First-principles data

r²SCAN with HSE06 band edges run on monoclinic In6S7 (space group P21/m, monoclinic), Se dopant on a S site, Wyckoff 2e, fractional coordinates (0.24, 0.25, 0.23), defect formation energy minimized over allowed chemical potentials (remark: further charges may be stable) finished: defect formation enthalpy with the Fermi energy at midgap = 0.05 eV
r²SCAN with HSE06 band edges run on thoreaulite (SnTa2O6), Ti dopant on a Ta site, at the chemical potential limit most favorable to the defect (remark: further charges may be stable) finished: defect formation enthalpy with the Fermi energy at midgap = 0.24 eV
r²SCAN with HSE06 band edges run on cubic LiSr2(CN2)Br3 (space group Fd-3m, cubic), Tm dopant on a Sr site, at the chemical potential limit most favorable to the defect (remark: further charges may be stable) finished: defect formation enthalpy with the Fermi energy at midgap = 0.90 eV
r²SCAN with HSE06 band edges run on benitoite-type KMgP3O9, C dopant on an O site, Wyckoff 12l, (x, y, z) = (0.07, 0.41, 0.12), allowed chemical potentials minimizing the defect's ΔH_f finished: defect formation enthalpy with the Fermi energy at midgap = 4.78 eV
r²SCAN with HSE06 band edges run on orthorhombic ordered Sc0.5Al0.5N (space group Pmc21, orthorhombic), Mg dopant on an Al site, at the chemical potential limit most favorable to the defect finished: defect formation enthalpy with the Fermi energy at midgap = 0.15 eV
r²SCAN with HSE06 band edges run on H-type La2Si2O7, La vacancy, 2i site at (0.24, 0.72, 0.35), under the growth conditions most favorable for the defect (remark: further charges may be stable) finished: defect formation enthalpy with the Fermi energy at midgap = 0.72 eV
r²SCAN with HSE06 band edges run on orthorhombic NaP (space group P212121, orthorhombic), Ge dopant on a P site, Wyckoff position 4a at (0.15, 0.18, 0.12), chemical potentials most favourable to the defect finished: defect formation enthalpy with the Fermi energy at midgap = 0.70 eV
r²SCAN with HSE06 band edges run on cubic ordered In0.25Al0.75As (space group P-43m, cubic), Sn dopant on an In site, at the chemical potential limit most favorable to the defect finished: defect formation enthalpy with the Fermi energy at midgap = 0.17 eV
r²SCAN+rVV10 with HSE06 band edges run on 2H-MoSeS (space group P63mc), N on S's site, in the growth that favours it most finished: defect formation enthalpy with the Fermi energy at midgap = 1.29 eV
r²SCAN with HSE06 band edges run on Cu2HgSiSe4 (space group Pmn21), Nd on Hg's site, in the growth that favours it most finished: defect formation enthalpy with the Fermi energy at midgap = 1.26 eV
r²SCAN with HSE06 band edges run on Sr2GaNbO6 (space group I4/m), N on O's site, site 4e at 0 0 0.25, in the growth that favours it most finished: defect formation enthalpy with the Fermi energy at midgap = 1.68 eV
r²SCAN with HSE06 band edges run on CaCu2S2 (space group P-3m1), interstitial S, in the growth that favours it most (remark: further charges may be stable) finished: defect formation enthalpy with the Fermi energy at midgap = 2.83 eV